First-principles data

Task: estimate the r2SCAN result for monoclinic La2Cu2Au3 in C2/m (external pressure of 1 GPa).
Answer: lattice parameter a 10.15 angstrom, b 4.167 angstrom, c-axis length 7.315 angstrom, density 11.43 g/cm^3, nearest-neighbor distance averaged over all atoms 2.784 angstrom and shortest center-to-vertex distance in the Cu coordination polyhedron 2.712 angstrom

Q: What does r2SCAN + spin-orbit coupling give for p-type carriers in tetragonal barium indium oxide in P4/mmm (remark: The undoped crystal's own electrons and holes change the coefficient by 10 μV/K or more up to 10¹⁸ per cm³ at 600 K and up to 10¹⁹ at 900 K, and the second set's often at heavier doping and lower temperature too. Those values, of which some even have their sign reversed, hang on the gap, and on giving electrons and holes the same relaxation time. r2SCAN usually makes a gap too narrow. HSE06 gives these bands a gap of 1.45 eV)?
A: The thermopower at 600 K for a doping level of 1e+18 cm⁻³ is 664 μV K⁻¹, the thermopower at 600 K for a doping level of 1e+19 cm⁻³ is 478 μV K⁻¹, the thermopower at 600 K for a doping level of 1e+20 cm⁻³ is 284 μV K⁻¹ and the thermopower at 600 K for a doping level of 1e+21 cm⁻³ is 122 μV K⁻¹.

Q: What does DD-r2SCANH give for trigonal CAS2 in P-3?
A: The calculated energy gap is 9.08 eV.

Q: What does r2SCAN give for hexagonal U3TiGe5 in P63/mcm?
A: The average volume per atom is 20.3 Å^3/atom.

Task: estimate the r2SCAN+rVV10 result for K2TiSeS2 in Cmcm.
Answer: average volume per atom 26.7 Å^3/atom

Q: What does r2SCAN+rVV10 give for cubic BaSnO3(100) covered by cubic Cu3TaTe4(100)?
A: The shortest distance across the interface is 1.89 angstrom.

Task: estimate the r2SCAN result for orthorhombic Hf3CoRh2Bi3(001) surface in Pnma.
Answer: work function 3.81 eV

Task: estimate the r2SCAN result for rhombohedral BaRh4O8 in R-3m.
Answer: Ba 5p orbital occupancy per atom 5.9, EF-referenced center of mass of the occupied Ba 5p partial DOS -12.24 eV, Rh 4d orbital occupancy per atom 7.1, EF-referenced center of mass of the occupied Rh 4d partial DOS -2.73 eV, O 2p orbital occupancy per atom 4.8 and EF-referenced center of mass of the occupied O 2p partial DOS -4.21 eV

Task: estimate the r2SCAN+rVV10 result for orthorhombic Rb2PtSe2 in Immm.
Answer: isochoric specific heat capacity (298 K) 0.231 J/(g K)

Task: estimate the r2SCAN+DMFT at 600 K with a fixed double counting result for rhombohedral Ta8MnB18 in R-3m (double counting: fixed, bands: r2scan, kelvin: 600).
Answer: share of the density of states projected onto magnetic ions at the poorer gap edge in dynamical mean-field theory (0 if there is no gap or a wide band sets it) 0.00 %

Task: estimate the HSE06 result for aluminum replacing silicon at the interface between NiSi(100) and Si(111) (sheet concentration of 1.3×10¹⁴ atoms/cm²) (remark: the contact is strongly strained; the reference site may not be converged; an idealized interface; the same calculation in r2SCAN failed its lab check).
Answer: solute segregation energy ΔE_seg referenced to a bulk-like site in Si -1.79 eV, E(solute at interface) − E(solute in bulk NiSi) -0.44 eV and transfer energy from bulk Si to bulk NiSi -1.34 eV

Q: What does r2SCAN+U give for triclinic LaBi3Ni4O12 in P1?
A: The formation energy from the elements is -1.50 eV atom⁻¹.

Task: estimate the r2SCAN+rVV10 result for orthorhombic PtF4(110) covered by orthorhombic ZrSi(111).
Answer: shortest distance across the interface 1.60 angstrom and interfacial dipole -3.56 eV

Q: What does r2SCAN+rVV10 with HSE06 band edges give for the trigonal CaSb2O6(11-20)/tetragonal SnO2(100) interface?
A: The Ev(film) - Ev(substrate) is 0.00670 eV and the Ec(film) - Ec(substrate) is 1.96 eV.

Task: estimate the r2SCAN result for TiNb2Ir in Ama2.
Answer: product of resistivity and electron mean free path along the least favourable axis 13.8 ×10⁻¹⁶ Ω m²

Q: What does r2SCAN with HSE06 band edges give for a vacancy on the O sublattice in trigonal GeSiO4 in P3121 (Wyckoff position 6c at (0.11, 0.7, 0.28), growth conditions giving the defect its lowest formation energy) (remark: further charges may be stable)?
A: The formation energy at the VBM for charge state +2 is -3.48 eV, the formation energy at the VBM for charge state +1 is -0.88 eV and the formation energy at the VBM for charge state 0 is 1.55 eV.